Calculated properties

PbSe2 in I4/mcm / r²SCAN / cell volume V 327.4 Å³ / number of atoms in the cell 12 / volume per atom 27.28 Å³
NiSn in P63/mmc / r2SCAN+rVV10 / cell volume V (4 atoms) 67.21 Å³
Fe3Pt12Ga in P4/mmm / r²SCAN / cell volume V (16 atoms) 235.7 Å³ / volume per atom 14.73 Å³
Ta3CuAl2 in Pm / r²SCAN / cell volume V 98.35 Å³ / number of formula units Z 1